DFT results

ScTiRu₂ (P4/mmm) by r²SCAN -> D(EF) 0.43 per eV per atom
K₃AuSe₁₃ (P2/c) by r²SCAN+rVV10 -> conduction-band density-of-states effective mass 1.1 m_e, electron effective density of states (Nc) at room temperature 2.9e+19 per cm³, energy offset of the second conduction band from the first 0.26 eV, valence-band hole effective mass 2.2 m_e, effective hole mass for density of states calculations 2.4 m_e, effective density of states at the valence band edge at room temperature 9.5e+19 per cm³
hexagonal-diamond Ge (P6₃/mmc), CB electrons by HSE06 with spin–orbit coupling -> peak relaxation-time-normalized power factor at 600 K with S at least 100 μV K⁻¹ in absolute value 74 ×10¹⁰ W/(m K² s)
La₂RuCu₃Ge₄ (P-4m2) by r²SCAN -> lanthanum 5d occupation number per atom 2.2, DOS-weighted average of E − EF over occupied La 5d states -2.73 eV, lanthanum 4f occupation number per atom 0.2, DOS-weighted average of E − EF over occupied La 4f states -1.94 eV, ruthenium 4d occupation number per atom 7.4, DOS-weighted average of E − EF over occupied Ru 4d states -2.26 eV